Calculated properties

[r²SCAN] Zr₃Co₄Sn (space group No. 166): D_calc = 8.13 g cm⁻³, energy relative to competing phases = -2 meV per atom, cohesive energy per atom = 5.26 eV atom⁻¹, Fermi-level density of states = 0.23 per eV per atom
[r2SCAN+U] FeO (space group No. 15): D_calc = 5.80 g cm⁻³, energy relative to competing phases = 18 meV per atom; vs observed: FeO (wüstite, Fm-3m): density 5.7 g/cm³
[r2SCAN+U+rVV10] Ag2CoBr4 (space group I-42m): D_calc = 4.84 g cm⁻³, energy relative to competing phases = 62 meV per atom
[r2SCAN+rVV10] CsRb2K2Br5 (space group C2/m): D_calc = 2.96 g cm⁻³, energy relative to competing phases = 68 meV per atom, cohesive energy per atom = 3.10 eV atom⁻¹
[r²SCAN] PbB₂O₃F₂ (space group No. 157): D_calc = 6.24 g cm⁻³, energy relative to competing phases = -24 meV per atom, cohesive energy per atom = 5.78 eV atom⁻¹
[r²SCAN] TmHgPb (space group No. 189): D_calc = 12.17 g cm⁻³, energy relative to competing phases = 170 meV per atom, Fermi-level density of states = 0.67 per eV per atom
[r2SCAN+rVV10] Cs₂Mo₃As₃ (space group No. 187): D_calc = 5.82 g cm⁻³, energy relative to competing phases = -14 meV per atom, cohesive energy per atom = 4.03 eV atom⁻¹, Fermi-level density of states = 0.35 per eV per atom
[PBEsol] rock-salt BaS (space group Fm-3m), -2% biaxial strain in the (001) plane: D_calc = 4.565 g cm⁻³, mean nearest-neighbor separation = 3.107 Å, shortest S–neighbor distance in the first coordination shell = 3.107 Å, maximum distance from S to its first-shell neighbors = 3.191 Å, out-of-plane strain ε⊥ for the (001) orientation = 0.650 %; vs observed: unstrained BaS (Fm-3m): density 4.25 g/cm³
[PBEsol] PrPd₂Hg₄Tl₃ (space group No. 119): D_calc = 12.50 g cm⁻³, Fermi-level density of states = 0.47 per eV per atom
[PBE] NpGeO4 (space group I41/amd): D_calc = 7.45 g cm⁻³, energy relative to competing phases = 55 meV per atom, cohesive energy per atom = 5.86 eV atom⁻¹
[r2SCAN+U] Fe₃TiO₆ (space group No. 1): D_calc = 4.99 g cm⁻³, energy relative to competing phases = 20 meV per atom
[r²SCAN] Zr₂Ti₂As₃ (space group No. 199): D_calc = 6.65 g cm⁻³, energy relative to competing phases = 148 meV per atom, cohesive energy per atom = 5.22 eV atom⁻¹, Fermi-level density of states = 0.77 per eV per atom
[r²SCAN] RbZr₄Br₅ (space group No. 11): D_calc = 4.64 g cm⁻³, energy relative to competing phases = 33 meV per atom, cohesive energy per atom = 4.32 eV atom⁻¹, Fermi-level density of states = 0.08 per eV per atom
[r²SCAN] InTaN2 (space group I-42d): D_calc = 7.23 g cm⁻³, cohesive energy per atom = 5.54 eV atom⁻¹
[r2SCAN+U] Rb₂VO₃ (space group No. 63): D_calc = 3.71 g cm⁻³
[r2SCAN+U] MnF3 (space group P6/mmm): D_calc = 3.02 g cm⁻³, energy relative to competing phases = 33 meV per atom, Fermi-level density of states = 0.16 per eV per atom; vs observed: MnF3 (triclinic, distorted rhombohedral, P-1): density 3.66 g/cm³ (powder, X-ray diffraction)
[PBE] CsB₃Br₃ (space group No. 225): D_calc = 3.12 g cm⁻³, energy relative to competing phases = 173 meV per atom, cohesive energy per atom = 4.04 eV atom⁻¹
[r2SCAN+rVV10] NaCuSe (space group P4/nmm): D_calc = 4.99 g cm⁻³, energy relative to competing phases = 37 meV per atom, cohesive energy per atom = 3.37 eV atom⁻¹
[r²SCAN] SiTeS (space group No. 24): D_calc = 3.62 g cm⁻³, energy relative to competing phases = 50 meV per atom, cohesive energy per atom = 3.68 eV atom⁻¹
[r²SCAN] LiSr₂Ag (space group No. 225): D_calc = 3.69 g cm⁻³, energy relative to competing phases = 64 meV per atom, cohesive energy per atom = 2.09 eV atom⁻¹, Fermi-level density of states = 0.99 per eV per atom
[LAK] KBaP (space group No. 194): D_calc = 3.60 g cm⁻³
[r2SCAN+rVV10] Cs₆CdPb₈ (space group No. 148): D_calc = 5.99 g cm⁻³, cohesive energy per atom = 2.38 eV atom⁻¹
[r²SCAN] FeO₂ (space group No. 146): D_calc = 4.89 g cm⁻³, energy relative to competing phases = 85 meV per atom, cohesive energy per atom = 4.78 eV atom⁻¹
[r²SCAN] Fe(CN)₂ (space group No. 12): D_calc = 2.61 g cm⁻³, energy relative to competing phases = 655 meV per atom, cohesive energy per atom = 5.30 eV atom⁻¹; vs observed: Fe(CN)2 (amorphous): density 1.601 g/cm³ (298 K)